Simulation summary

Task: estimate the PBEsol result for SrSO4 in I41/amd.
Answer: lowest optical phonon at the zone centre (negative if imaginary) 80.88 cm⁻¹, mean linear thermal expansion coefficient at 300 K 10.09 10⁻⁶/K, thermal expansion coefficient across the c axis at 300 K 10.27 10⁻⁶/K, thermal expansion coefficient along the c axis at 300 K 9.712 10⁻⁶/K, mean Grüneisen parameter at 300 K 0.980 and heat capacity at constant pressure at 300 K 102.48 J/(mol K)
Experimentally, SrSO4 (Pnma) has a heat capacity of 26.2 cal/(mol K) (293 to 369 K).

Q: What does r²SCAN give for Ag5SF4 in I4/m?
A: The energy above hull is 4 meV/atom, the cohesive energy is 3.06 eV/atom, the states at Fermi level is 0.48 per eV per atom, the unenhanced Sommerfeld coefficient is 11.2 mJ/(mol K²) and the density is 7.08 g/cm³.

Q: What does r²SCAN give for tetragonal MgNiP in P4/nmm, tetragonal?
A: The entropy at 298.15 K is 79.38 J/(mol K).

Q: What does r²SCAN give for tetragonal AlIr2Zn in P4/mmm, tetragonal?
A: The energy above hull is 0.0 meV/atom, the cohesive energy is 5.51 eV/atom, the states at Fermi level is 0.21 per eV per atom, the unenhanced Sommerfeld coefficient is 2.00 mJ/(mol K²), the density is 14.73 g/cm³ and the formation energy with spin-orbit coupling is -0.652 eV/atom.

Task: estimate the PBEsol+DMFT result for hexagonal CuGe2La2Ni in P-6m2, hexagonal (-1% biaxial strain in the (0001) plane).
Answer: electronic heat capacity coefficient γ 5.754 mJ/(mol K²)

Q: What does r²SCAN give for amorphous B0.4Mo0.34W0.16Si0.1 (remark: a learned potential made the glass)?
A: The vibrational entropy at 300 K is 2.60 k_B per atom and the zero-point energy is 62.8 meV/atom.

Task: estimate the r²SCAN result for NiIn with palladium occupying 1 out of 12 nickel sites and lead occupying 1 out of 12 indium sites.
Answer: volume change on forming from the elements -7.23 %, heat of formation -0.225 eV/atom and energy above competing phases 0.0098 eV/atom

Task: estimate the r²SCAN result for trigonal CMg2NTi4 in P-3m1, trigonal.
Answer: energy above hull 56 meV/atom, cohesive energy 5.10 eV/atom, states at Fermi level 0.59 per eV per atom, unenhanced Sommerfeld coefficient 11.20 mJ/(mol K²) and density 3.67 g/cm³

Task: estimate the r²SCAN result for La4CoGa2 in P21/m.
Answer: energy above hull 79 meV/atom, cohesive energy 4.09 eV/atom, states at Fermi level 0.64 per eV per atom, unenhanced Sommerfeld coefficient 10.57 mJ/(mol K²) and density 6.48 g/cm³

Task: estimate the r²SCAN result for orthorhombic AlGeMn in Pnma, orthorhombic.
Answer: energy above hull 136 meV/atom, cohesive energy 3.65 eV/atom, states at Fermi level 0.37 per eV per atom, unenhanced Sommerfeld coefficient 2.64 mJ/(mol K²) and density 5.91 g/cm³
Measurements on AlGeMn (tetragonal, P4/nmm) find a density of 5.65 g/cm³.

Q: What does r²SCAN give for half-Heusler ScNiSb in F-43m?
A: The isochoric heat capacity (50 K) is 15.0 J/(mol K), the isochoric heat capacity (100 K) is 43.2 J/(mol K), the isochoric heat capacity (200 K) is 64.2 J/(mol K), the isochoric heat capacity (298 K) is 69.6 J/(mol K), the isochoric heat capacity (600 K) is 73.5 J/(mol K) and the isochoric heat capacity (1000 K) is 74.4 J/(mol K).

Task: estimate the r²SCAN result for trigonal K2N2Rh in P-3m1, trigonal.
Answer: energy above hull 0.0 meV/atom, cohesive energy 3.50 eV/atom, states at Fermi level 0.20 per eV per atom, unenhanced Sommerfeld coefficient 2.35 mJ/(mol K²) and density 3.07 g/cm³

Q: What does PBEsol+DMFT give for rhombohedral Ir2Ta3Ti3 in R32, rhombohedral?
A: The electronic heat capacity coefficient γ is 13.032 mJ/(mol K²).

Task: estimate the PBEsol+DMFT result for a nanosheet of monoclinic Se4TeV in C2/m, monoclinic (3 layers).
Answer: electronic heat capacity coefficient γ 41.514 mJ/(mol K²)

Task: estimate the r²SCAN result for tetragonal MgMnPd2 in I4/mmm, tetragonal.
Answer: energy above hull 30 meV/atom, cohesive energy 3.89 eV/atom, states at Fermi level 0.27 per eV per atom, unenhanced Sommerfeld coefficient 2.52 mJ/(mol K²) and density 7.95 g/cm³

Task: estimate the r²SCAN result for Ca3Cu7Zn2 in R-3m.
Answer: energy above hull 22 meV/atom, cohesive energy 3.18 eV/atom, states at Fermi level 0.51 per eV per atom, unenhanced Sommerfeld coefficient 14.5 mJ/(mol K²) and density 5.92 g/cm³